First-principles data

| formula | symmetry | functional | result |
|---|---|---|---|
| HgSb2F12 | P-1 | r2SCAN+rVV10 | electron mass within layers 0.65 m_e; electron density of states mass 0.74 m_e; effective density of conduction states at 300 K 1.6e+19 per cm³; distance to the next conduction band 2.40 eV; hole mass 17 m_e; hole mass within layers 27 m_e |
| YAcCo4B4 | P4/mmm | r²SCAN | mean Bader basin volume (Y) 13.9 Å³; mean Bader basin volume (Ac) 23.3 Å³; mean Bader basin volume (Co) 11.5 Å³; mean Bader basin volume (B) 11.3 Å³ |